{"formula": "La2Y2Ge2O", "sg": "I4/mmm", "xc": "DFT (r2SCAN)", "E above hull [meV atom⁻¹]": 1, "atomization energy per atom [eV/atom]": 5.41, "DOS at E_F [per eV per atom]": 0.42, "bare electronic specific heat coefficient γ [mJ/(mol K²)]": 7.00, "ρ [g cm⁻³]": 5.97}
{"formula": "ordered MnAs0.5P0.5", "sg": "P-6m2, #187", "xc": "DFT (r2SCAN)", "E above hull [meV atom⁻¹]": 18, "atomization energy per atom [eV/atom]": 3.66, "DOS at E_F [per eV per atom]": 0.44, "bare electronic specific heat coefficient γ [mJ/(mol K²)]": 2.06, "ρ [g cm⁻³]": 5.74}
{"formula": "Na3CrTi2S6", "sg": "C2/m, #12", "xc": "DFT (r2SCAN)", "E above hull [meV atom⁻¹]": 15, "atomization energy per atom [eV/atom]": 4.29, "DOS at E_F [per eV per atom]": 0.31, "bare electronic specific heat coefficient γ [mJ/(mol K²)]": 8.6, "ρ [g cm⁻³]": 3.12}
{"formula": "B2 PdIn", "xc": "PET-OMAD-S (machine-learned potential)", "average linear CTE at room temperature [ppm/°C]": 17.67, "Grüneisen parameter at room temperature": 2.844, "molar heat capacity at constant pressure and 300 K [J/(mol K)]": 50.84, "S at 298.15 K [J/(mol K)]": 86.98}
{"formula": "Hf2Nb2CN", "sg": "Cmmm, #65", "case": "at the lattice parameters of Hf2Zr2CN", "xc": "PBEsol+DMFT", "linear specific heat coefficient γ [mJ/(mol K²)]": 9.132}
{"formula": "MnRhBi3", "sg": "Cmmm, #65", "xc": "r2SCAN+rVV10", "E above hull [meV atom⁻¹]": 22, "atomization energy per atom [eV/atom]": 3.55, "DOS at E_F [per eV per atom]": 0.38, "bare electronic specific heat coefficient γ [mJ/(mol K²)]": 4.45, "ρ [g cm⁻³]": 10.41, "energy of formation including the spin-orbit interaction [eV/atom]": -0.124}
{"formula": "VPd3", "sg": "P63/mmc, #194", "case": "(0001)-plane biaxial strain: +1.5%, cell clamped out of plane", "xc": "PBEsol+DMFT", "linear specific heat coefficient γ [mJ/(mol K²)]": 32.580}
{"formula": "cubic BaSnO3", "sg": "Pm-3m, #221", "xc": "r2SCAN, harmonic", "upper bound over lower bound of the lowest forbidden phonon frequency range (DFT-r2SCAN, 1 if there is none)": 1.12, "ZPVE (r²SCAN) [meV atom⁻¹]": 54.2, "lattice vibrational entropy (r2SCAN, T = 298 K) [J/(mol K)]": 120.0, "frequency of the octahedral tilting phonon from r2SCAN (imaginary values given as negative) [cm^-1]": 77}
{"formula": "Ca2Cu3InGa4", "sg": "P-4m2, #115", "xc": "DFT (r2SCAN)", "E above hull [meV atom⁻¹]": 48, "atomization energy per atom [eV/atom]": 3.31, "DOS at E_F [per eV per atom]": 0.38, "bare electronic specific heat coefficient γ [mJ/(mol K²)]": 8.9, "ρ [g cm⁻³]": 5.92}
{"formula": "Ni3Sn4", "sg": "C2/m, #12", "xc": "DFT (r2SCAN)", "Cp at room temperature [J/(mol K)]": 173.6, "specific heat c at room temperature [kJ/(kg K)]": 0.266, "C_el [J/(mol K)]": 2.1, "lab value": "heat capacity 177 J/(mol K) (298 K)"}
{"formula": "ZnGa4As4S", "sg": "R3m, #160", "xc": "r2SCAN, harmonic", "upper bound over lower bound of the lowest forbidden phonon frequency range (DFT-r2SCAN, 1 if there is none)": 1.11, "ZPVE (r²SCAN) [meV atom⁻¹]": 34.5, "lattice vibrational entropy (r2SCAN, T = 298 K) [J/(mol K)]": 321}
{"formula": "Ag3TiSe4", "sg": "P-43m, #215", "xc": "r2SCAN+rVV10", "E above hull [meV atom⁻¹]": 106, "atomization energy per atom [eV/atom]": 3.61, "DOS at E_F [per eV per atom]": 0.61, "bare electronic specific heat coefficient γ [mJ/(mol K²)]": 11.44, "ρ [g cm⁻³]": 4.91}